Calculated properties

When Nb3WAl2C2 (space group P3m1, trigonal) is calculated with r2SCAN, the cell volume V (Z = 1) is 113.5 Å³ and the volume per atom is 14.19 Å³.

We ran r2SCAN on Ti2Al3 (space group I4/mmm, tetragonal) and found that its cell volume V (10 atoms) is 164.1 Å³.

We ran GFN1-xTB (tight binding) on hexagonal-diamond Ge (space group P63/mmc) and found that its cell volume V is 97.41 Å³, its number of atoms in the cell is 4 and its volume per atom is 24.35 Å³.

We ran r2SCAN on Zr2Fe3Ni (space group P1, triclinic) and found that its cell volume V is 351.8 Å³ and its number of formula units Z is 4.

We ran AM05 on BaMg2Sb2 (space group P-3m1, trigonal) and found that its cell volume V (5 atoms) is 159.5 Å³ and its volume per atom is 31.90 Å³.

We ran r2SCAN+rVV10 on CaPd2AgZn2 (space group P-3m1, trigonal) and found that its cell volume V is 107.2 Å³ and its number of atoms in the cell is 6.

When AlSb (space group Cmcm, orthorhombic) is calculated with PBEsol, the cell volume V (8 atoms) is 183.4 Å³ and the volume per atom is 22.93 Å³.

We ran optPBE-vdW on Pt4In3Tl (space group Fmmm, orthorhombic) and found that its cell volume V is 609.6 Å³ and its number of formula units Z is 4.

We ran r2SCAN+U on NaMn6(P3O10)(P2O7)2 (space group P21/m, monoclinic) and found that its cell volume V is 900.6 Å³ and its number of formula units Z is 2.

When ordered SnS0.2Se0.4Te0.4 (space group Imm2, orthorhombic) is calculated with PBE, the cell volume V (20 atoms) is 604.0 Å³.

When CsEuTe2 (space group P63/mmc, hexagonal) is calculated with MACE-MPA-0 (machine-learned potential), the cell volume V (Z = 2) is 348.7 Å³.

We ran PBE on WAlBi (space group I4mm, tetragonal) and found that its cell volume V is 113.7 Å³ and its number of atoms in the cell is 6.

We ran HSE06 on PbTi2O6 (space group C2/m, monoclinic) and found that its cell volume V is 214.2 Å³ and its number of atoms in the cell is 18.

When rock-salt CsF (space group Fm-3m, cubic) is calculated with r2SCAN, the cell volume V (Z = 4) is 217.4 Å³.

We ran rev-vdW-DF2 on Rb4Sr3Bi(CO3)4SF3 (space group Pmm2, orthorhombic) and found that its cell volume V (28 atoms) is 485.8 Å³.

We ran MS1 on HfFeAs (space group P-62m, hexagonal) (remark: not the ground state; doubtful) and found that its cell volume V is 134.7 Å³ and its number of atoms in the cell is 9.

When BeZnCd2Se4 (space group P-42m) is calculated with r2SCAN+D4, the cell volume V (Z = 1) is 189.8 Å³ and the volume per atom is 23.72 Å³.

When Ba2Ga2TaNbO10 (space group P-1, triclinic) is calculated with PET-OMAD-S (machine-learned potential), the cell volume V is 229.2 Å³ and the number of formula units Z is 1.

We ran HSE06 on V2WMo (space group Fm-3m, cubic) and found that its cell volume V is 226.8 Å³ and its number of formula units Z is 4.

When Ba3AlO (space group Imma, orthorhombic) is calculated with SCAN, the cell volume V (Z = 4) is 649.8 Å³.

When Ra2AcNbO6 (space group P21, monoclinic) is calculated with HSE06, the cell volume V (20 atoms) is 349.2 Å³.

We ran r2SCAN+U on Ho13Cr5Sb6O42 (space group C2/m, monoclinic) and found that its cell volume V is 1596 Å³ and its number of atoms in the cell is 132.

We ran MACE-MPA-0 (machine-learned potential) on NaSr2O6Br (space group Fm-3m, cubic) and found that its cell volume V is 512.2 Å³ and its number of formula units Z is 4.

When VZr5C6 (space group C2/m, monoclinic) is calculated with PET-MAD-S 1.6 (machine-learned potential), the cell volume V is 297.7 Å³, the number of formula units Z is 2 and the volume per atom is 12.40 Å³.